Calculated properties

## tantalum monosulfide (No. 166)
r2SCAN+rVV10 results
unit cell volume (hexagonal axes): 228.4 Å³
number of atoms in the cell: 12

## Pb5SSe2Te2 (R3m)
HSE12s results
unit cell volume (hexagonal axes, 30 atoms): 920.0 Å³

## V2Pd8NiRu (No. 12)
PET-OMat-S (machine-learned potential) results
unit cell volume (24 atoms): 344.4 Å³

## LaY2Au2Zn (I4mm)
r²SCAN results
unit cell volume (24 atoms): 580.2 Å³

## WNi3 (No. 223)
r2SCAN-L results
unit cell volume (8 atoms): 96.00 Å³
volume per atom: 12.00 Å³

## PbVO3 (I4/m)
r2SCAN+U results
unit cell volume: 573.2 Å³
number of atoms in the cell: 40
volume per atom: 14.33 Å³

## KReN2 (No. 166)
r2SCAN+rVV10 results
unit cell volume (hexagonal axes): 285.1 Å³
number of atoms in the cell: 24

## CrMnCo2 (No. 123)
r²SCAN results
unit cell volume: 45.76 Å³
number of formula units Z: 1

## P2O2Se (No. 139)
PBEsol results
unit cell volume: 122.1 Å³
number of formula units Z: 2
volume per atom: 12.21 Å³

## B2TeS2 (No. 2)
r2SCAN+rVV10 results
unit cell volume (Z = 12): 1171 Å³

## AgCu2PS4 (Pmn21)
r2SCAN+rVV10 results
unit cell volume (Z = 2): 291.4 Å³

## Zn3Pt6CoNi2 (C2/m)
HSE06 results
remark: doubtful
unit cell volume (24 atoms): 336.3 Å³
volume per atom: 14.01 Å³

## Pt10ZnHgAl4 (No. 71)
r²SCAN results
unit cell volume: 479.7 Å³
number of formula units Z: 2
volume per atom: 14.99 Å³

## HgBe7S5Se3 (No. 156)
r²SCAN results
unit cell volume: 266.7 Å³
number of atoms in the cell: 16

## Ba3SrFe2Se9 (No. 156)
HSE06 results
remark: not the ground state
unit cell volume: 444.2 Å³
number of atoms in the cell: 15

## MgRuP2 (No. 160)
vdW-DF results
unit cell volume (hexagonal axes, 12 atoms): 263.5 Å³

## ZrVSi2 (No. 47)
PET-MAD-S 1.6 (machine-learned potential) results
unit cell volume (Z = 1): 62.14 Å³

## FrWCl7 (P-1)
r²SCAN results
unit cell volume: 2171 Å³
number of formula units Z: 8

## Y2Rh5InSi2 (No. 127)
r²SCAN results
unit cell volume: 333.0 Å³
number of atoms in the cell: 20

## ordered PtSe1.2Te0.8 (No. 164)
rVV10 results
unit cell volume (15 atoms): 352.8 Å³

## RbIrCl6 (R-3m)
r2SCAN+rVV10 results
unit cell volume (hexagonal axes, 24 atoms): 625.0 Å³

## La3HfSb5 (No. 162)
r2SCAN+rVV10 results
unit cell volume: 559.4 Å³
number of formula units Z: 2

## Mg3Pd5AuZn3 (No. 44)
HSE06 results
unit cell volume (Z = 2): 363.8 Å³

## Hf4InBi2N2 (No. 194)
r²SCAN results
unit cell volume (Z = 2): 350.3 Å³

## TiPdSi2 (No. 47)
PET-OMat-S (machine-learned potential) results
unit cell volume: 57.06 Å³
number of atoms in the cell: 4
volume per atom: 14.27 Å³

## zinc tin phosphide (No. 115)
LDA results
unit cell volume: 86.39 Å³
number of atoms in the cell: 4
volume per atom: 21.60 Å³

## Zr2MoSi6 (No. 21)
r²SCAN results
unit cell volume: 277.2 Å³
number of atoms in the cell: 18

## VReS4 (No. 187)
PBE+D3(BJ) results
unit cell volume: 97.07 Å³
number of atoms in the cell: 6
volume per atom: 16.18 Å³

## Hf2ZrPt (No. 123)
r²SCAN results
unit cell volume: 80.72 Å³
number of formula units Z: 1
volume per atom: 20.18 Å³

## ScNiAl (No. 189)
r²SCAN results
unit cell volume (Z = 3): 141.5 Å³

## TiGeO4 (No. 113)
BLYP results
unit cell volume: 126.6 Å³
number of atoms in the cell: 12

## perovskite barium stannate
PBEsol results
unit cell volume (Z = 1): 70.19 Å³
volume per atom: 14.04 Å³